Simulation summary

At the PET-MAD-S 1.6 (machine-learned potential) level, LaAu2Sn2 [P4/nmm, no. 129] shows a volume of the unit cell (10 atoms) of 241.9 Å³ and a volume per atom of 24.19 Å³.
According to r2SCAN meta-GGA, Hf3Rh2Al3 [P-62m, no. 189] has a cell volume V (8 atoms) of 143.6 Å³.
According to PET-OMAD-S (machine-learned potential), BeCuInSe3 [Cm] has a unit cell volume of 256.8 Å³ and a number of formula units Z of 2.
According to r2SCAN meta-GGA, Ti3Ga [I4/mmm, no. 139] has a unit cell volume (8 atoms) of 130.0 Å³.
According to DFT (PBE), Sr2HfTiO6 [I4/m, no. 87] has a conventional cell volume of 261.5 Å³, a number of formula units Z of 2 and a volume per atom of 13.07 Å³.
According to SCAN, NaCuZn2H6 [Fm-3m] has a unit cell volume (Z = 4) of 356.1 Å³.
According to r2SCAN meta-GGA, HfSnO4 [P4/nbm, no. 125] has a cell volume V of 132.8 Å³, a number of formula units Z of 2 and a volume per atom of 11.07 Å³.
At the r²SCAN+rVV10 level, BaCdTe2 [I4/mcm, no. 140] shows a unit cell volume of 529.4 Å³ and a number of formula units Z of 4.
At the r2SCAN meta-GGA level, CsOsWO6 [Imma, no. 74] shows a unit cell volume of 541.4 Å³ and a number of atoms in the cell of 36.
At the PET-MAD-S 1.6+D3(BJ) (machine-learned potential) level, Ba4SiCl4 [C2/m, no. 12] shows a unit cell volume of 707.5 Å³, a number of atoms in the cell of 18 and a volume per atom of 39.31 Å³.
According to r²SCAN+rVV10, NiCu2Sn4 [C2/m, no. 12] has a unit cell volume of 261.2 Å³, a number of formula units Z of 2 and a volume per atom of 18.66 Å³.
According to r²SCAN+rVV10, CsGa3As2Se2 [I-4m2, no. 119] has a unit-cell volume (16 atoms) of 413.9 Å³.
At the HSE06 hybrid DFT level, W2Mo [Cmcm, no. 63] shows a cell volume V of 188.1 Å³, a number of atoms in the cell of 12 and a volume per atom of 15.68 Å³.
At the r2SCAN meta-GGA level, SrCaY2Co2Ru2Si4 [P4mm, no. 99] shows a unit-cell volume of 504.5 Å³ and a number of formula units Z of 2.
At the r²SCAN+rVV10 level, WMoTe4 [P-6m2, no. 187] shows a conventional cell volume of 154.8 Å³ and a number of formula units Z of 1.
According to DFT (PBE), MgHg3S2Te2 [P3m1] has a unit-cell volume (8 atoms) of 245.5 Å³ and a volume per atom of 30.69 Å³.
At the r2SCAN meta-GGA level, Sr2Ni15Zn2 [R-3m, no. 166] shows a cell volume V (hexagonal axes) of 744.4 Å³ and a number of formula units Z of 3.
According to r2SCAN meta-GGA, Ba3YAl8 [R3m, no. 160] has a volume of the unit cell (hexagonal axes) of 868.0 Å³ and a number of atoms in the cell of 36.
At the r²SCAN+rVV10 level, wurtzite GaAs shows a unit cell volume of 89.97 Å³ and a number of atoms in the cell of 4.
According to DFT-LDA, Si5C3 [P-43m, no. 215] has a volume of the unit cell of 97.17 Å³, a number of atoms in the cell of 8 and a volume per atom of 12.15 Å³.
According to r²SCAN+rVV10, In3GaSb4 [P-43m, no. 215] has a unit cell volume of 264.3 Å³, a number of formula units Z of 1 and a volume per atom of 33.04 Å³.
According to r2SCAN meta-GGA, In4AlN5 [Cm, no. 8] has a cell volume (60 atoms) of 864.0 Å³ and a volume per atom of 14.40 Å³.
At the HISS level, Mn3Si [Pm-3n] (remark: doubtful) shows a cell volume (8 atoms) of 128.1 Å³.
At the r2SCAN meta-GGA level, AcRhAsN [P4/nmm, no. 129] shows a unit cell volume of 145.0 Å³, a number of formula units Z of 2 and a volume per atom of 18.12 Å³.
According to DFT (PBEsol), V2C [R-3m, no. 166] has a volume of the conventional unit cell (hexagonal axes, Z = 3) of 96.87 Å³ and a volume per atom of 10.76 Å³.
At the PET-OMat-S (machine-learned potential) level, CdGe2 [R-3m, no. 166] shows a conventional cell volume (hexagonal axes, Z = 3) of 210.4 Å³.
At the PET-OMAD-S (machine-learned potential) level, SnSi2CGe2 [Imm2] shows a unit cell volume (12 atoms) of 228.3 Å³.
According to DFT (PBEsol), Mg3Y3AgZn2 [P-62m, no. 189] has a unit cell volume of 200.3 Å³ and a number of formula units Z of 1.
According to MACE-MPA-0 (machine-learned potential), Mg3Si2GeAs6 [P31m, no. 157] has a cell volume of 308.6 Å³ and a number of formula units Z of 1.
According to DFT-LDA, ZnSe has a conventional cell volume (8 atoms) of 174.6 Å³ and a volume per atom of 21.82 Å³.
According to DFT-LDA, WO2 [R3m, no. 160] has a cell volume (hexagonal axes) of 97.81 Å³ and a number of atoms in the cell of 9.
At the MACE-MPA-0+D3(BJ) (machine-learned potential) level, CdHgZn3Se5 [Imm2, no. 44] shows a cell volume of 504.1 Å³ and a number of formula units Z of 2.